DFT results

r2SCAN predicts that tetragonal CoGeTa (P4/nmm) has a crystallographic density Dx of 12.39 g/cm3, a cohesive energy Ec of 5.83 eV/atom and a DOS(EF) of 0.34 per eV per atom.

r2SCAN+U+rVV10 predicts that rhombohedral BaH2Ni3O10V2 (R-3m) (remark: the magnetic order is undecided) has a net magnetization of 0.11 μB per atom.

PBEsol predicts that ε-HfH2 (I4/mmm) has a mean density of states in a window of roughly ±0.2 eV centred on EF of 0.168 states/eV per atom, an avg. Fermi velocity vF of 5.022 10⁵ m/s, a free-carrier plasma energy averaged over all directions of 4.049 eV, a basal-plane Drude plasma energy ħω_p of 4.024 eV, a c-axis Drude plasma frequency of 4.100 eV and a direction-averaged ρλ of 18.67 10⁻¹⁶ Ω m².

PBEsol gives BaCO3 (R3m) a directionally averaged hole effective mass (harmonic mean) of 2.483 m₀, a Voigt–Reuss–Hill shear modulus of 23.94 GPa, a VRH Young's modulus of 61.57 GPa, a C11 of 124.1 GPa and a C12 of 44.24 GPa.

PET-OMat-S (machine-learned potential) gives rhombohedral ordered Sc0.25In0.5Ga0.25N (R-3m) a formation energy from the elements of -0.33 eV/atom.

HSE06 predicts that Mg6SiN2Se (P4/mmm) has a calculated band gap Eg of 0.65 eV.

HSE06+D3(BJ) gives cubic ordered Ga0.25Al0.75As (P-43m) a calculated band gap Eg of 1.92 eV. In the lab, Ga0.25Al0.75As (alloy, F-43m) shows a band gap of 2.0 eV (300 K, indirect, Schottky barrier photoresponse).

PBE predicts that monoclinic B2BaCuO5 (C2) has a crystallographic density Dx of 4.07 g/cm3, a decomposition energy (negative if stable) of 29 meV/atom and a cohesive energy Ec of 5.92 eV/atom.

PBEsol+DMFT at 600 K with a fixed double counting, paramagnetic gives hexagonal As2Cu3Mn3Si (P-62m) (double counting: fixed, kelvin: 600) a DMFT spectral gap in the paramagnetic state of 0.0 eV, a largest persistent on-site moment along one axis in the paramagnetic DMFT solution of 3.4 Bohr magnetons and a largest DMFT instantaneous on-site magnetic moment (z component) of 3.60 Bohr magnetons.

DD-r2SCANH gives Li2MgTiO4 (P4122) a calculated band gap Eg of 6.11 eV.

r2SCAN gives hexagonal CuSiSr (P63/mmc) a crystallographic density Dx of 4.39 g/cm3, a cohesive energy Ec of 3.84 eV/atom and a DOS(EF) of 0.63 per eV per atom.

PBEsol+DMFT at 600 K predicts that monoclinic Cl3Ti (C2/m) (double counting: following, kelvin: 600) has a proportion of states on the magnetic ions at the poorer edge of the DMFT band gap, defined as 0 if the gap is absent or set by a broad band of 87 %.

PBE+D3(BJ) gives a sheet of Nb2WMoS8 (Cm) (1 layer) a cleavage energy of 0.59 J/m^2.

PBE predicts that triclinic FeKO4Se (P1) has an average volume per atom of 16.0 Å^3/atom.

r2SCAN predicts that cubic Al16Cu9 (Fm-3m) has a net magnetization of 0.00 μB per atom.

r2SCAN predicts that orthorhombic FeSb2Zr2 (Pmn21) has a net magnetization of 0.00 μB per atom.

TPSS gives zinc-blende SZn a calculated lowest direct band-gap energy E_dir of 2.241 eV. In the lab, it shows a band gap of 3.6 eV (sphalerite, at Γ).

r2SCAN gives cubic AsAuCa2 (Fm-3m) a net magnetization of 0.00 μB per atom.

PET-OMAD-S (machine-learned potential) predicts that rhombohedral KLaS2 (R-3m) ((0001) biaxial strain, ε∥ = +4.5%, ε⊥ = 0) has a lowest zone-centre optic mode frequency (negative when imaginary) of 66.94 1/cm.

r2SCAN+rVV10 gives tetragonal Br5KPb2 (I4/mcm) a crystallographic density Dx of 5.75 g/cm3, a decomposition energy (negative if stable) of -10 meV/atom and a cohesive energy Ec of 3.12 eV/atom. In the lab, Br5KPb2 (monoclinic, P21/c) shows a density of 5.619 g/cm³.

r2SCAN predicts that Ba2SrMoO6 (R3) has an average volume per atom of 16.7 Å^3/atom.

PBEsol predicts that trigonal Ca3Sb2 (P-3m1) has a lowest zone-centre optic mode frequency (negative when imaginary) of 80.50 1/cm, an average lattice thermal conductivity at room temperature of 2.212 W/(m·K), a lattice thermal conductivity perpendicular to the c axis at room temperature of 2.245 W/(m·K), a c-axis lattice thermal conductivity at room temperature of 2.146 W/(m·K) and an isotropic average of the lattice thermal conductivity tensor at room temperature in the absence of isotopic disorder of 2.225 W/(m·K).

r2SCAN predicts that tetragonal AgCr2Li3O8 (P-4) (without spin polarization) has a calculated band gap Eg of 2.12 eV.

r2SCAN predicts that marcasite FeS2 (Pnnm) (temperature: 300, grain: 50) has a four-phonon scattering fraction for heat-carrying modes at room temperature from the Boltzmann transport equation with r2SCAN of 7 %, a phonon mean free path at which the normalized cumulative κL reaches 0.5 (BTE with r2SCAN, T = 300 K) of 58.2 nm and a bulk-normalised phonon thermal conductivity κph/κph,bulk at grain size d = 50 nm and T = 300 K (r2SCAN) of 45 %.